Simulation summary

[r²SCAN+rVV10] Cl2 La2 Se1 (space group R-3m, no. 166): optical absorption per unit volume of a small spherical particle in water between 400 and 700 nm = 31 μm²/μm³, optical absorption per unit volume of a small spherical particle in water between 700 and 1350 nm = 21 μm²/μm³